Calculated properties

In3Ga5As8 (R3m) (R3m order with 12% unlike pairs) was studied in DFT-HSE06 (remark: doubtful: it includes the strain energy of another functional's geometry), where its total energy with respect to the R3m configuration with 38% unlike-atom pairs equals -0.997 meV atom⁻¹.